r2SCAN+rVV10 predicts that amorphous Si₀.₅₄Al₀.₂₆B₀.₂O₀.₉₈N₀.₅₃ (remark: a learned potential made the glass) has a mass density of 2.618 g/cm3, a Young's modulus of 121.977 GPa, a mean cationic coordination number ⟨CN⟩ of 3.876, an avg. bond length of 1.683 Å and a formation energy E_f of -2.197 eV/atom.